Simulation summary

According to rev-vdW-DF2, Xe in P6_3/mmc has a unit cell volume (2 atoms) of 119.7 Å³. According to HSE, BiScO4 in P2_12_12 has a unit cell volume (12 atoms) of 150.0 Å³. According to PET-OMat-S (machine-learned potential), PtAuPd2Zn4 in Pmmm has a unit cell volume of 119.2 Å³ and a number of atoms in the cell of 8. At the r2SCAN+rVV10 level, LiPt2S3 in P6_3mc shows a unit cell volume of 469.9 Å³ and a number of formula units Z of 4. According to r²SCAN, Ir3CuGa4 in I4/mmm has a unit cell volume of 221.3 Å³ and a number of formula units Z of 2. At the GGA-PBEsol level, WPdSi in Cm shows a unit cell volume of 342.9 Å³ and a number of atoms in the cell of 24. According to GGA-PBE, Ce3TiO8 in P4/mmm has a unit cell volume (Z = 1) of 150.8 Å³. According to HSE, In3AlAs4 in P3m1 has a unit cell volume (8 atoms) of 216.2 Å³ and a volume per atom of 27.03 Å³. According to TPSS, TiMoN in P3m1 has a unit cell volume of 36.64 Å³ and a number of atoms in the cell of 3. At the OFR2 level, Mn2AlSi in I4mm shows a unit cell volume of 101.2 Å³ and a number of atoms in the cell of 8. According to r²SCAN, chalcopyrite MgSiP2 has a unit cell volume (16 atoms) of 333.7 Å³. According to BEEF-vdW, MgCd3SeTe2S in Pm has a unit cell volume (8 atoms) of 256.3 Å³.